According to r²SCAN, V4Ni5 (space group I4/mmm) has a ΔH_f of -0.13 eV per atom.
At the r²SCAN level, YbO (space group Fm-3m) shows a ΔH_f of -3.18 eV per atom.
At the r²SCAN level, Zr6Ga2B (space group P-62m) shows a ΔH_f of -0.48 eV per atom.
At the r²SCAN level, MnPt11Ge24 (space group P2/m) shows a ΔH_f of -0.29 eV per atom.
At the HSE06, corrected for spin-orbit coupling level, AlVTe2O8 (space group P21/c) shows a ΔH_f of -1.82 eV per atom.
At the HSE06 level, PdPt3Au2Zn2 (space group I4mm) (remark: doubtful: it includes the strain energy of another functional's geometry) shows a ΔH_f of -0.40 eV per atom.
According to PBEsol+D3(BJ), Ag2HgGeTe4 (space group I-42m) has a ΔH_f of 0.02 eV per atom.
According to r²SCAN, Zn5Al9 (space group R-3m) has a ΔH_f of 0.03 eV per atom.
According to HSE06, WPt5Al4 (space group P4/mmm) (remark: doubtful: it includes the strain energy of another functional's geometry) has a ΔH_f of -0.89 eV per atom.
At the r2SCAN+rVV10 level, (N2H6)(H2PO4)2 (space group P21/c) shows a ΔH_f of -1.28 eV per atom.
According to rVV10, HgF2 (space group P3m1) has a ΔH_f of -1.47 eV per atom. Experimentally, HgF2 (cubic, Fm-3m) has a formation enthalpy of -421 kJ/mol.
At the r²SCAN level, Sc2Sn (space group I4/mmm) shows a ΔH_f of -0.43 eV per atom.
At the r²SCAN level, MgPdAl (space group Amm2) shows a ΔH_f of -0.54 eV per atom.
At the MACE-MPA-0 (machine-learned potential) level, BaAuAl (space group Pnma) shows a ΔH_f of -0.53 eV per atom.
At the vdW-DF-cx level, SrPt2GeSi (space group P4/nmm) (remark: doubtful: it includes the strain energy of another functional's geometry) shows a ΔH_f of -0.88 eV per atom.
At the r²SCAN level, LaRu2SiAs (space group I4mm) shows a ΔH_f of -0.94 eV per atom.
According to r2SCAN+rVV10, Ca2Cd2Sb3 (space group C2/m) has a ΔH_f of -0.72 eV per atom.
At the r²SCAN level, ZrNb2Ru3 (space group P4/mmm) shows a ΔH_f of -0.37 eV per atom.
According to r²SCAN, LiZrPd (space group P4/nmm) has a ΔH_f of -0.47 eV per atom.
According to MS2, Rh7Pt (space group Fm-3m) has a ΔH_f of -0.01 eV per atom.
At the PBEsol level, Ba2Zn2SiSn (space group P-6m2) shows a ΔH_f of -0.45 eV per atom.
At the r²SCAN level, Pt3V2S8 (space group Pbam) shows a ΔH_f of -0.72 eV per atom.
According to r²SCAN, AlSn2NbO6 (space group Amm2) has a ΔH_f of -2.31 eV per atom.
According to r²SCAN, Sb3Te2 (space group P-3m1) has a ΔH_f of -0.08 eV per atom.
According to r²SCAN, K6MgO4 (space group P63mc) has a ΔH_f of -1.51 eV per atom.
According to PBEsol, BaMg5Au2 (space group Immm) has a ΔH_f of -0.44 eV per atom.
According to r2SCAN+rVV10, CuC2N4H3 (space group P21/c) has a ΔH_f of -0.03 eV per atom.
According to r2SCAN+U, Fe11O16 (space group C2221) has a ΔH_f of -1.67 eV per atom.
At the r2SCAN+rVV10 level, OsSb2O7 (space group P21/c) shows a ΔH_f of -1.37 eV per atom.
According to r2SCAN+rVV10, TlInGe2Br8 (space group P-1) has a ΔH_f of -0.73 eV per atom.
At the r²SCAN level, Zr2Ta2Rh (space group I4/mmm) shows a ΔH_f of -0.33 eV per atom.
At the revPBE+D3 level, BiSbTeSe2 (space group R3m) shows a ΔH_f of -0.30 eV per atom.